| formula | space group | method | result |
|---|---|---|---|
| KGaF4 (potassium tetrafluorogallate) | I-4m2 | GGA-PBEsol | unit cell volume (12 atoms) 189.9 Å³ |
| Pb8S5SeTe2 | P2/m | GGA-PBEsol | cell volume 444.0 Å³; number of formula units Z 1; volume per atom 27.75 Å³ |
| CaCu5-type LaCu5 | P6/mmm | GGA-PBEsol | volume of the unit cell (Z = 1) 91.20 Å³ |
| Ag5IO6 (pentasilver orthoperiodate) | R-3c | rVV10 | conventional cell volume (hexagonal axes) 1026 Å³; number of formula units Z 6 |
| CaAuGaO4 | Pnna | r²SCAN | unit cell volume 353.1 Å³; number of formula units Z 4 |
| Pb2SSe | C2/m | MACE-MPA-0 (machine-learned potential) | unit-cell volume (32 atoms) 919.7 Å³ |
| LaNiSi | I41md | DFT-LDA | volume of the conventional unit cell (12 atoms) 230.6 Å³ |
| ZnB4Sn | Pmmm | r²SCAN | cell volume 63.85 Å³; number of formula units Z 1 |
| ScCuSn | P63mc | GGA-PBE | cell volume 116.4 Å³; number of formula units Z 2; volume per atom 19.40 Å³ |
| In2Ga3As3Sb2 | Cm | PET-OMat-S (machine-learned potential) | volume of the conventional unit cell (20 atoms) 569.8 Å³ |
| La7Ga16ZrO36 | P1 | HSEsol | unit cell volume 754.2 Å³; number of atoms in the cell 60 |
| Ca3Cr2Si4O14 | C2/c | r²SCAN | unit cell volume (Z = 4) 1062 Å³ |
| Ba2MgAl4Si | Pmmn | GGA-PBE | volume of the unit cell 408.0 Å³; number of formula units Z 2 |
| RbLaS2 | R-3m | PET-OMAD-S (machine-learned potential) | cell volume V (hexagonal axes) 356.8 Å³; number of atoms in the cell 12; volume per atom 29.73 Å³ |
| NaGa2PSe2 | I-4m2 | r2SCAN+rVV10 | cell volume V (12 atoms) 290.9 Å³; volume per atom 24.24 Å³ |
| TlBiS2 (thallium bismuth disulfide) | R-3m | r2SCAN+D3 | volume of the unit cell (hexagonal axes, Z = 3) 321.2 Å³; volume per atom 26.77 Å³ |
| In3Sr | P6_3/mmc | GGA-PBEsol | volume of the conventional unit cell 219.6 Å³; number of formula units Z 2 |
| RaNiSi | C2/m | r²SCAN | volume of the conventional unit cell 320.6 Å³; number of atoms in the cell 12 |
| Na5Co7F24 | P-1 | r2SCAN+U | cell volume (Z = 1) 452.2 Å³; volume per atom 12.56 Å³ |
| Sr2Hg2PAs | P-6m2 | vdW-DF-C09 | cell volume 151.0 Å³; number of atoms in the cell 6; volume per atom 25.16 Å³ |
| Ba4MgCr5O15 | P2/m | PBE+U | unit cell volume 305.2 Å³; number of atoms in the cell 25 |
| BaCaAs2 | P-6m2 | SG4 | unit cell volume 121.4 Å³; number of formula units Z 1 |
| TlMnZrF7 | Cmcm | GGA-PBE | unit-cell volume (40 atoms) 632.8 Å³ |
| ZrPd2In | P63/mmc | r²SCAN | cell volume V 148.6 Å³; number of formula units Z 2 |
| LaLiIn5 | P4/mmm | r2SCAN+SOC | unit cell volume (Z = 1) 178.0 Å³; volume per atom 25.43 Å³ |
| MoNi9Bi2 | P4/mmm | r²SCAN | conventional cell volume (Z = 1) 157.6 Å³; volume per atom 13.13 Å³ |
| Sm2AlGe2 | Immm | r²SCAN | volume of the unit cell 224.2 Å³; number of atoms in the cell 10 |
| MgZnSe2 | P-4m2 | LAK | unit cell volume 100.6 Å³; number of formula units Z 1 |
| double perovskite strontium gallium tantalate | Fm-3m | PET-OMat-S (machine-learned potential) | volume of the conventional unit cell (40 atoms) 508.8 Å³ |
| rhombohedral titanous fluoride | - | r2SCAN+D3 | cell volume V (hexagonal axes) 316.6 Å³; number of formula units Z 6 |
| RbNaSnSe2 | Pnma | r2SCAN+rVV10 | volume of the conventional unit cell 625.0 Å³; number of atoms in the cell 20 |
| Ti6HfAl | P-6m2 | TM | unit cell volume (Z = 1) 140.0 Å³; volume per atom 17.50 Å³ |